First-principles data

crystal, symmetry, functional, remark, result
RuTa3, P21/m, DFT (PBEsol), doubtful: it relaxed to a cell whose proportions differ from the given one's by over 8%, cell volume (8 atoms) 132.4 Å³; volume per atom 16.55 Å³
silicon carbide, "Imm2, orthorhombic", PET-OMat-S (machine-learned potential), -, cell volume (Z = 4) 91.47 Å³
Au5CaGaGe, "Imm2, orthorhombic", DFT (PBEsol), -, cell volume (Z = 2) 307.2 Å³; volume per atom 19.20 Å³
BiLu2N, "P4/nmm, tetragonal", rev-vdW-DF2, -, cell volume 174.1 Å³; number of atoms in the cell 8